DFT results

We ran TASK on Na$_{4}$CdAs$_{2}$ in R$\bar{3}$m (-1.2% (0001) biaxial strain) and found that its electron effective mass is 0.26 m0.
When phosphorus incorporated on the oxygen site (P$_{\mathrm{O}}$) in glassy O$_{0.6667}$Hf$_{0.3333}$ (mean value for the sites sampled) is calculated with HSE06 (remark: this method missed its lab check; a learned potential made the glass; only 3 of 6 sites gave a value), the vertical transition level (+1 → 0) relative to the valence band maximum is 4.95 eV and the E$_{CBM}$ − ε$_{vert}$(+1→0) is 0.69 eV.
When CsPr(SO4)2 in Pnna is calculated with r2SCAN (remark: 4f levels left out), the E above hull is 0.0 meV/atom and the theoretical density is 4.13 g/cm^3. When it is measured, the density is 4.236 g/cm³ (orthorhombic, single crystal, X-ray density).
We ran HSE06 on MgRh$_{2}$SnO$_{6}$ in R3 and found that its electronic part of the relative permittivity (ε$_{el}$) is 5.86, its RI is 2.42, its n$_{max}$ − n$_{min}$ is 0.038, its below-gap reflectance is 0.172 and its electronic polarizability is 16.1 Å³ per formula unit.